First-principles data

Bi2MgCoO6 (space group P2_1/c) by r2SCAN+U → volume of the conventional unit cell 227.0 Å³, number of formula units Z 2
InGaAlP3 (space group Imm2) by GFN1-xTB (tight binding) → volume of the conventional unit cell 277.7 Å³, number of formula units Z 2
HfPt7 (space group Fm-3m) by r2SCAN meta-GGA → volume of the conventional unit cell 503.0 Å³, number of formula units Z 4, volume per atom 15.72 Å³
Sr2TiSnO6 (space group P4/mmm) by BLYP → volume of the conventional unit cell (10 atoms) 136.1 Å³
Al4N2PSb (space group R3m) by rev-vdW-DF2 → volume of the conventional unit cell (hexagonal axes, Z = 3) 392.2 Å³
CsCdAuO2 (space group Cmme) by r2SCAN+rVV10 → volume of the conventional unit cell 413.8 Å³, number of formula units Z 4
NbP (space group Fm-3m) by DFT (PBEsol) → volume of the conventional unit cell (8 atoms) 126.5 Å³, volume per atom 15.81 Å³
BaPbF6 (space group R-3m) by r2SCAN meta-GGA → volume of the conventional unit cell (hexagonal axes, 24 atoms) 380.5 Å³, volume per atom 15.85 Å³
GdIr2 (space group Fd-3m) by PET-OMATPES (a learned potential that was trained on r2SCAN), at its own relaxed structure and not DFT's → volume of the conventional unit cell 434.2 Å³, number of formula units Z 8
CaSiCl6 (space group Fm-3m) by r2SCAN meta-GGA → volume of the conventional unit cell 962.6 Å³, number of formula units Z 4, volume per atom 30.08 Å³
Rb2PbS2 (space group P2_1/c) by r2SCANh → volume of the conventional unit cell 717.4 Å³, number of atoms in the cell 20, volume per atom 35.87 Å³
RbNaPb2As2 (space group Cm) by PET-MAD-S 1.6 (machine-learned potential) → volume of the conventional unit cell 381.1 Å³, number of formula units Z 2